Calculated properties

Task: estimate the DFT-PBEsol result for Au substituting for Y (site 4 of 4) in Ba3Y4O9 (R3) (25% Au) (remark: doubtful).
Answer: c lattice constant 25.24 Å, mean distance between the dopant and its 6 nearest neighbours 2.209 Å and volume change per atom -2.141 %

Task: estimate the DFT (r2SCAN) result for Sb4Te3 (R-3m) ([11-20] axis strained uniaxially by -4.5%) (remark: doubtful).
Answer: c lattice constant 45.05 Å
In experiments on unstrained Sb4Te3 (laitakarite type, R-3m), a = 4.26, c = 41.55 Å.